Simulation summary

* BaAlF5 (space group P21/c): DFT-HSE06 calculated VBM–CBM gap 9.7 eV
* BaGa$_2$SiSe$_6$ (space group P1): DFT-r2SCAN powder SHG coefficient 20.9 pm/V, largest second-harmonic generation d coefficient for all-parallel polarisations 31.9 pm/V, Miller's delta 0.146 pm/V
* V$_2$Ru$_3$Pt$_3$ (space group Pmmm): DFT-r2SCAN avg. Im ε$_{inter}$ for λ from 800 to 2500 nm 69
* Zr$_2$Se (space group Pnma): DFT-r2SCAN compression modulus 125 GPa
* BaSn$_2$S$_3$ (space group P2$_1$/m): r2SCAN+rVV10 Pugh's ratio B/G 1.61, longitudinal sound velocity 3.64 km s⁻¹, shear wave velocity 2.12 km s⁻¹, average acoustic velocity 2.35 km s⁻¹, Debye temperature (Θ$_D$) 234 K, minimum lattice thermal conductivity κ$_{min}$ 0.49 W/(m·K)
* CuScS$_2$(11$\bar{2}$0)/BaCeO$_3$(010) heterointerface: r2SCAN+rVV10 with HSE06 band edges valence band offset ΔE$_v$ (positive if lower in BaCeO$_3$) 2.42 eV, conduction band offset ΔE$_c$ (positive if lower in BaCeO$_3$) 0.37 eV
* Ge3SeS2 (space group P21/m), Ga on Ge's site, site 2e at 0.34 0.25 0.83, in the growth that favours it most: r2SCAN+rVV10 with HSE06 band edges E$_f$(q = 0, E$_F$ = E$_{VBM}$) 1.00 eV, E$_f$(q = -1, E$_F$ = E$_{VBM}$) 1.03 eV
* Mg2SeS (space group R-3m): DFT-r2SCAN mean LO phonon frequency ω$_{LO}$ 44 meV
* Cu$_5$ZnAl$_2$ (space group P4/mmm): DFT-r2SCAN R at λ = 450 nm 52 %, R at λ = 550 nm 37 %, R at λ = 633 nm 70 %, R at λ = 650 nm 80 %
* VIn$_7$Ga$_8$Sb$_{16}$ (space group I$\bar{4}$2m): r2SCAN+rVV10 V/N 31 Å³/atom
* Mg$_7$Sb (space group Fm$\bar{3}$m): DFT-r2SCAN imaginary part of the dielectric constant due to interband transitions at 0.5 eV 79, imaginary part of the dielectric constant due to interband transitions at 0.75 eV 65, imaginary part of the dielectric constant due to interband transitions at 1 eV 48, imaginary part of the dielectric constant due to interband transitions at 1.25 eV 40, imaginary part of the dielectric constant due to interband transitions at 1.5 eV 47, imaginary part of the dielectric constant due to interband transitions at 2 eV 35
* Ca$_2$Ni$_6$SiB (space group R$\bar{3}$m): DFT-r2SCAN real dielectric function ε$_1$(633 nm) -6.2, imaginary part of the dielectric constant at a wavelength of 633 nm 16
* Sr$_9$Cu$_2$Zn$_4$O$_{14}$ (space group C2/m): DFT-HSE06 formation enthalpy -2.2 eV atom⁻¹
* NbHf$_2$SiC$_4$ (space group P3m1): MACE-MPA-0 (machine-learned potential) single-crystal elastic constant C44 35.70 GPa, Voigt-Reuss-Hill Poisson ratio ν$_{VRH}$ 0.373, aggregate compressional wave velocity V$_P$ 5.018 km s⁻¹, aggregate shear-wave velocity V$_S$ 2.256 km s⁻¹, Θ$_D$ (elastic) 311.6 K
* LuPtP (space group P$\bar{6}$m2): DFT-PBEsol wavenumber of the lowest-lying optical phonon at the Brillouin zone centre (negative if imaginary) 54.40 1/cm
* Ti$_2$I$_2$BrCl (space group Pmn2$_1$): r2SCAN+U+rVV10 ⟨V$_{Bader}$⟩(Ti) 13.0 Å³, ⟨V$_{Bader}$⟩(I) 45.2 Å³, ⟨V$_{Bader}$⟩(Br) 34.2 Å³, ⟨V$_{Bader}$⟩(Cl) 30.6 Å³
* Ac$_2$CuAlO$_6$ (space group P4/mmm): DFT-r2SCAN ab-plane effective electron mass 3.6 m₀, effective mass of electrons along the crystallographic c axis 0.93 m₀
* Ti$_2$AlC(0001)/RuAs$_2$(010) Schottky contact: r2SCAN+rVV10 with HSE06 band edges (remark: this method failed a lab check: a barrier's change between two metals on one substrate) n-SBH 0.0177 eV, p-SBH 0.980 eV
* half-Heusler TiPdSn: DFT-HSE06 wavenumber of the lowest-lying optical phonon at the Brillouin zone centre (negative if imaginary) 196.3 1/cm
* Ru2BiO6 (space group P-31m): DFT-PBEsol single-crystal elastic constant C33 133.2 GPa, single-crystal elastic constant C44 72.77 GPa, Voigt-Reuss-Hill Poisson ratio ν$_{VRH}$ 0.325, aggregate compressional wave velocity V$_P$ 5.320 km s⁻¹, aggregate shear-wave velocity V$_S$ 2.710 km s⁻¹, Θ$_D$ (elastic) 389.9 K
* ScFeAl (space group Imma): DFT-r2SCAN optical absorption per unit volume of a small spherical particle in water between 400 and 700 nm 20 μm²/μm³, optical absorption per unit volume of a small spherical particle in water between 700 and 1350 nm 5.8 μm²/μm³
* Ag3GeSe2S2 (space group C2), at 300 K: DFT-r2SCAN median mean free path of heat-carrying phonons 26 nm, median velocity of the phonons responsible for heat conduction 1.4 km s⁻¹, median phonon lifetime (heat-carrying modes) 19 ps
* MgGeN2 (space group R-3m), -1% biaxial strain in the (10-10) plane: PET-OMat-S+D3(BJ) (machine-learned potential) E(ε) − E(0) 2.681 meV per atom, mean biaxial stress (tension positive) -4.585 GPa
* lithium peroxide (space group P$\bar{6}$m2): DFT-r2SCAN ε(0) 9
* Y2CoC (space group Immm), (105) surface, ending in Y over CoC: r2SCAN+rVV10 electron work function 3.2 eV
* Mg$_3$HgS$_2$Se$_2$ (space group R3m): DFT (LDA) formation enthalpy -1.1 eV atom⁻¹
* Y$_6$TeSe$_5$ (space group C2/m): DFT-HSE06 calculated VBM–CBM gap 0.0 eV
* Ni$_3$Zn$_2$Sb (space group P$\bar{3}$m1): DFT-r2SCAN bare Drude plasma energy 6.07 eV, smallest principal Drude plasma energy ħω_p 5.82 eV, energy of the lowest-lying plasmon 18.21 eV, opaque-surface solar absorptance α$_{sol}$ 42 %, fraction of daylight transmitted by a 10-nm-thick film 33 %, width of the hyperbolic frequency range 0.00 eV
* TaNb2MoS2 (space group P4mm): DFT-PBEsol V/N 16 Å³/atom
* Co$_5$Ni (space group P4/mmm): PET-OMat-S (machine-learned potential) formation enthalpy 0.0 eV atom⁻¹
* Hf$_2$Ta$_4$SiGe$_3$ (space group Amm2): PET-MAD-S 1.6 (machine-learned potential) formation enthalpy -0.5 eV atom⁻¹
* Ba3InP3 (space group Cmce): DFT-HSE06 calculated VBM–CBM gap 1.3 eV